According to r2SCAN, Sn15ZnPt16Mg32 (#42) has a volumetric mass density of 7.69 g cm⁻³, an energy above the convex hull of competing phases of 12 meV per atom, a cohesive energy of 3.67 eV per atom and a DOS(EF) of 0.15 per eV per atom.
At the r2SCAN+rVV10 level, a-Si0.87Mg0.13O0.877N0.662 (remark: a learned potential made the glass) shows a specific mass of 2.72 g cm⁻³.
At the r2SCAN level, Pu5Si3 (#140) shows a volumetric mass density of 11.6 g cm⁻³. Experiment gives it a density of 11.982 g/cm³ (X-ray).
According to r2SCAN+rVV10, a-(TiO2)0.667(GeO2)0.24(Nb2O5)0.093 (remark: a learned potential made the glass) has a gravimetric density of 4.064 g cm⁻³, an E-modulus of 88.404 GPa, an average coordination number of the cations of 5.264, an average nearest-neighbor bond length of 1.910 Å and a formation energy E_f of -2.862 eV per atom.
At the r2SCAN level, PrCo4B4 (P42/n) shows a volumetric mass density of 7.41 g cm⁻³.
According to r2SCAN+rVV10, a-(SiO2)0.602(P2O5)0.12(TiO2)0.193(B2O3)0.084 (remark: a learned potential made the glass) has a gravimetric density of 2.454 g cm⁻³, an E-modulus of 56.937 GPa, an average coordination number of the cations of 4.015, an average nearest-neighbor bond length of 1.622 Å and a formation energy E_f of -2.812 eV per atom.
At the r2SCAN+rVV10 level, Nd2O5C (#63) shows a volumetric mass density of 5.87 g cm⁻³ and an energy above the convex hull of competing phases of -66 meV per atom. In the lab, Nd2O5C (P63/mmc) shows a density of 5890 kg/m³.
According to r2SCAN, rutile CrO2 (#136) has a volumetric mass density of 4.94 g cm⁻³, an energy above the convex hull of competing phases of -25 meV per atom, a cohesive energy of 5.24 eV per atom and a DOS(EF) of 0.14 per eV per atom. Experiment gives it a density of 4.9 g/cm³ and a cohesive energy of 5.16 eV per atom.